DFT results

Compound  Symmetry  Case  Functional  Remark  Result
Cd3Hg3S4Te2  P3m1  I substituting for Te (site 1 of 2), 1 in 6  HSE  -  computed energy gap between occupied and unoccupied states 0.000 eV
rhombohedral SnGe13  #160  neutral germanium monovacancy (site 13 of 13), supercell size: 42 atoms  HSE  doubtful: the cell isn't fully relaxed  computed energy gap between occupied and unoccupied states 0.000 eV; cell spin magnetic moment 0.500 μ_B; maximum local spin moment 0.077 μ_B
LiAgCl2  P-4m2  neutral Cl vacancy, 32-atom cell  GGA-PBEsol  -  computed energy gap between occupied and unoccupied states 0.260 eV
monoclinic CuHgF5  #12  aluminum atom occupying a mercury lattice site, 1 of 4 replaced  SCAN0  -  computed energy gap between occupied and unoccupied states 2.898 eV; cell spin magnetic moment 1 μ_B; maximum local spin moment 1.331 μ_B
beta′-MoO3  #14  ruthenium atom occupying a molybdenum lattice site (site 2 of 2), 1 of 8 replaced  GGA-PBEsol  doubtful: the moment doesn't fit the electron count, so bands are partly filled on this k-mesh  computed energy gap between occupied and unoccupied states 0.000 eV
rhombohedral LaFeAl2O6  #146  fluorine atom occupying an oxygen lattice site (site 1 of 2), doped with 16.7% fluorine  DSH  not the ground state  computed energy gap between occupied and unoccupied states 4.795 eV; cell spin magnetic moment 4 μ_B; maximum local spin moment 3.634 μ_B
tetragonal YAlO2S  #99  neutral oxygen monovacancy, supercell size: 40 atoms  sX-LDA  -  computed energy gap between occupied and unoccupied states 1.994 eV
kesterite-type Cu2ZnSnSe4  -  rhodium atom occupying a copper lattice site (site 2 of 2), 1 of 10 replaced  r²SCAN  -  computed energy gap between occupied and unoccupied states 0.000 eV
Mg2Zn3S4Se  Cm  neutral Zn vacancy (next to 4 S), 30-atom cell  DD-r2SCANH  -  computed energy gap between occupied and unoccupied states 0.000 eV; maximum local spin moment 0.486 μ_B
tetragonal AgSbTe2  #141  germanium atom occupying an antimony lattice site, 1 of 8 replaced  r2SCAN+rVV10  -  computed energy gap between occupied and unoccupied states 0.000 eV
monoclinic CdGa4Bi4S  #8  -  SOGGA  -  computed energy gap between occupied and unoccupied states 0.000 eV
In3Ga5P2As6  P1  neutral P vacancy (site 2 of 2), 32-atom cell  DFT-LDA  -  computed energy gap between occupied and unoccupied states 0.000 eV